formula & space group & system & method & mean atomic volume [Å³ per atom] \\
\hline
Ra$_{2}$PuO$_{10}$P$_{2}$ & C2/m & - & r2SCAN & 16.5 \\
BaSrAg & C2/m & - & r2SCAN & 43.3 \\
ScNbCo4 & F-43m & - & r2SCAN & 13.2 \\
Co2Ni2Cu3 & Imm2 & -1% uniaxial strain along [001] & PBEsol & 10.7 \\